SnGeSi4 (space group I-4m2) was studied in GFN1-xTB (tight binding), where its bulk modulus equals 79 GPa.
AlCoCu2 (space group P4mm) was studied in EAM (force field) (remark: doubtful: it relaxed to a cell whose proportions differ from the given one's by over 8%), where its bulk modulus equals 106 GPa.